| Formula | Symmetry | System | Theory | Remark | Result |
|---|---|---|---|---|---|
| Pb₃STeSe | C2/m | - | r²SCAN+rVV10 | doubtful | directional harmonic mean hole mass ⟨1/m_h*⟩⁻¹ 0.134 m_e |
| CH₃N₃O₂Se | P1̄ | on the lattice of CH3N3O2S | r²SCAN+D3(BJ)-ATM | doubtful | directional harmonic mean hole mass ⟨1/m_h*⟩⁻¹ 3.595 m_e |
| CuAsS | Pbcn | - | r2SCAN | - | directional harmonic mean hole mass ⟨1/m_h*⟩⁻¹ 0.204 m_e |
| cubic NaNbO₃ | - | - | PBEsol+SOC | doubtful | directional harmonic mean hole mass ⟨1/m_h*⟩⁻¹ 1.595 m_e |
| Mg₃Ta₂O₈ | R3̄m | - | BLYP | doubtful | directional harmonic mean hole mass ⟨1/m_h*⟩⁻¹ 2.534 m_e |
| SnPb5S2Se4 | C2/m | - | MS-PBEl | doubtful: the gap is so narrow that the bands may be inverted | directional harmonic mean hole mass ⟨1/m_h*⟩⁻¹ 0.109 m_e |
| MgHg₂Zn₃Te₆ | Pmm2 | at 2 GPa | r2SCAN | - | directional harmonic mean hole mass ⟨1/m_h*⟩⁻¹ 0.228 m_e |
| KLi₂BN₂ | I4/mmm | - | r2SCAN | - | directional harmonic mean hole mass ⟨1/m_h*⟩⁻¹ 1.264 m_e |
| Rb₂SiSe₃ | P1̄ | - | LDA | - | directional harmonic mean hole mass ⟨1/m_h*⟩⁻¹ 1.562 m_e |
| CaIn₂Te₄ | I422 | - | r2SCAN | - | directional harmonic mean hole mass ⟨1/m_h*⟩⁻¹ 0.498 m_e |
| MgBeZn₂O₄ | I4̄2m | - | PBEsol | - | directional harmonic mean hole mass ⟨1/m_h*⟩⁻¹ 0.824 m_e; isotropic shear modulus μ (Hill approximation) 57.85 GPa; Young's modulus (Voigt–Reuss–Hill average) 154.2 GPa; C11 204.1 GPa; C12 128.0 GPa |
| In2PbS5 | P1 | on the lattice of In2SnS5 | PBEsol | - | directional harmonic mean hole mass ⟨1/m_h*⟩⁻¹ 0.456 m_e |
| RbScF₂BrCl | I4/mmm | - | PBEsol | - | directional harmonic mean hole mass ⟨1/m_h*⟩⁻¹ 1.466 m_e; isotropic shear modulus μ (Hill approximation) 21.18 GPa; Young's modulus (Voigt–Reuss–Hill average) 54.50 GPa; highest Gamma-point phonon wavenumber of the calculated cell 559.1 1/cm; energy relative to the composition-weighted average of RbScF₂Cl₂ and RbScF₂Br₂ in their P4/mmm forms 4.949 meV per atom; polycrystalline Poisson's ratio ν (Hill average) 0.286 |
| Ba₃ZrTi₂O₉ | Pmm2 | +3% biaxial strain in the (010) plane, other dimensions held | LDA | doubtful | directional harmonic mean hole mass ⟨1/m_h*⟩⁻¹ 1.348 m_e |
| Hg₃Zn₄Se₇ | R3 | - | r2SCAN | - | directional harmonic mean hole mass ⟨1/m_h*⟩⁻¹ 0.155 m_e |
| Pb₄ZnS₅ | I4 | on the lattice of Pb4CdS5 | WC | doubtful | directional harmonic mean hole mass ⟨1/m_h*⟩⁻¹ 0.478 m_e |
| C₁₀H₁₈Br₂N₄S₂Sn | P1̄ | -1.2% uniaxial strain along [010] | r²SCAN+D3(BJ) | doubtful: the cell's symmetry or starting geometry may have kept it from a lower structure | directional harmonic mean hole mass ⟨1/m_h*⟩⁻¹ 3.427 m_e; elastic strain energy 0.130 meV per atom |
| Cs₂PdBr₃Cl | Amm2 | - | r2SCAN | doubtful | directional harmonic mean hole mass ⟨1/m_h*⟩⁻¹ 3.925 m_e |
| IrSbP | P21/c | - | TASK | doubtful | directional harmonic mean hole mass ⟨1/m_h*⟩⁻¹ 0.326 m_e |
| Rb2O8IBr | I-4m2 | - | LDA | doubtful | directional harmonic mean hole mass ⟨1/m_h*⟩⁻¹ 2.377 m_e |
| YGe3O6H3 | R3m | - | r2SCAN | - | directional harmonic mean hole mass ⟨1/m_h*⟩⁻¹ 2.765 m_e |
| ordered Al₀.₅Ga₀.₅N | P3m1 | 1 + 1 superlattice | AK13 | - | directional harmonic mean hole mass ⟨1/m_h*⟩⁻¹ 0.771 m_e |
| InGaAlP₃ | Cm | - | r2SCAN | - | directional harmonic mean hole mass ⟨1/m_h*⟩⁻¹ 0.289 m_e |
| RhAlF₆ | R3̄ | - | r2SCAN | doubtful | directional harmonic mean hole mass ⟨1/m_h*⟩⁻¹ 6.190 m_e |
| BaPdO₃ | P6₃22 | - | LDA | - | directional harmonic mean hole mass ⟨1/m_h*⟩⁻¹ 1.979 m_e |
| ScBiGa₂O₆ | P3̄ | on the lattice of YScGa2O6 | PBEsol | - | directional harmonic mean hole mass ⟨1/m_h*⟩⁻¹ 1.699 m_e |
| LiNbO3-type MgTiO₃ | - | +2.25% uniaxial strain along [1-100], other dimensions held | PBEsol | - | directional harmonic mean hole mass ⟨1/m_h*⟩⁻¹ 1.982 m_e; elastic strain energy 4.897 meV per atom; uniaxial stress (tension positive) 6.715 GPa |
| KAgH₃ | I4/mmm | - | MS1 | - | directional harmonic mean hole mass ⟨1/m_h*⟩⁻¹ 0.253 m_e |
| In₂ZrN₂ | R3̄m | - | LDA | doubtful: the gap is so narrow that the bands may be inverted | directional harmonic mean hole mass ⟨1/m_h*⟩⁻¹ 0.147 m_e |
| Fr₂KLuI₆ | Fm3̄m | - | r2SCAN | doubtful | directional harmonic mean hole mass ⟨1/m_h*⟩⁻¹ 1.288 m_e |
| CaAgAsO₄ | I4̄ | - | vdW-DF-cx | doubtful: it relaxed to a cell whose proportions differ from the given one's by over 8% | directional harmonic mean hole mass ⟨1/m_h*⟩⁻¹ 4.410 m_e |
| Lu₄SO₇ | Cm | - | HSE06 | doubtful | directional harmonic mean hole mass ⟨1/m_h*⟩⁻¹ 2.771 m_e |